{"compound": "Sr3Al2O6", "space_group": "I4/mmm, No. 139", "system": "(001) surface", "method": "DD-RSH-CAM, as a correction to r²SCAN+rVV10", "surface ionisation energy by DD-RSH-CAM [eV]": 5.51, "surface electron affinity by DD-RSH-CAM [eV]": 0.17}